Calculated properties

formula & space group & functional & density of states at the Fermi level [per eV per atom] \\
\hline
Sr3PdZn3 & C2/m, #12 & r2SCAN & 0.61 \\
Zr6PdZn & I4/mmm, #139 & r2SCAN & 0.59 \\
Ca6Ag16P & Im-3m & r2SCAN & 0.39 \\
CoNi9Ge2 & P4/mmm, #123 & r2SCAN & 0.60 \\
Sr2Ca6P & Fm-3m, #225 & r2SCAN & 0.69 \\